First-principles data

Compound & Space group & Functional & Cell volume per atom [Å³/atom] \\
\hline
Rb$_2$LiPuBr$_6$ & P2$_1$/c, no. 14 & r2SCAN+U & 33.8 \\
Ca$_2$CuIn$_8$ & P4/mmm, no. 123 & r2SCAN & 24.3 \\
Mg2PdSn2 & I41/amd & r2SCAN & 21.4 \\
LaPtCu2Ga2 & Cmmm & r2SCAN & 17.2 \\